First-principles data

zinc aluminate spinel in Fd3̄m, cubic
functional: rigid-ion Morse (force field)
volume of the unit cell: 522.1 Å³
number of formula units Z: 8

Sc₃ZrIn₄ in Pmma, orthorhombic
functional: r2SCAN
conventional cell volume: 356.0 Å³
number of atoms in the cell: 16
volume per atom: 22.25 Å³

GaAlSb₂ in R3m, rhombohedral
functional: HSEsol
unit cell volume (hexagonal axes, 12 atoms): 341.0 Å³
volume per atom: 28.42 Å³

CuGa2AsS2 in I-4m2
functional: r2SCAN
unit cell volume (Z = 2): 239.6 Å³